crystal & space group & method & result \\
\hline
VRuPt$_{2}$ & P4/mmm, No. 123 & r²SCAN & modulus of rigidity 161 GPa; E-modulus 403 GPa; Poisson coefficient 0.25; crystallographic density D$_{x}$ 15.8 g/cm3; bulk modulus (K) 266 GPa; A^U 0.39 \\
Li$_{2}$AlCrO$_{4}$ & P2/m, No. 10 & r2SCAN+U & modulus of rigidity 102 GPa; E-modulus 248 GPa; Poisson coefficient 0.22; crystallographic density D$_{x}$ 3.88 g/cm3; bulk modulus (K) 143 GPa; A^U 1.3 \\
Ba$_{3}$Hf$_{2}$ZrO$_{9}$ & P-3m1, No. 164 & r²SCAN & modulus of rigidity 106 GPa; E-modulus 263 GPa; Poisson coefficient 0.24; crystallographic density D$_{x}$ 7.58 g/cm3; bulk modulus (K) 169 GPa; A^U 0.07 \\
TiMoC$_{2}$ & P6$_{3}$/mmc, No. 194 & r²SCAN & modulus of rigidity 219.6 GPa; E-modulus 535 GPa \\
Ga2BiSb & I-42d & r2SCAN+rVV10 & modulus of rigidity 29.8 GPa; E-modulus 74.6 GPa; Poisson coefficient 0.25; crystallographic density D$_{x}$ 6.52 g/cm3; bulk modulus (K) 49.9 GPa; A^U 0.49 \\
ZrTi$_{3}$ & Pmmn, No. 59 & r²SCAN & modulus of rigidity 44.7 GPa; E-modulus 118 GPa; Poisson coefficient 0.32; crystallographic density D$_{x}$ 5.17 g/cm3; bulk modulus (K) 109 GPa; A^U 0.05 \\
AgInSn$_{2}$As$_{4}$ & I-4, No. 82 & r2SCAN+rVV10 & modulus of rigidity 25 GPa; E-modulus 65 GPa \\
CaMgAl & Imma, No. 74 & r²SCAN & modulus of rigidity 33 GPa; E-modulus 78 GPa \\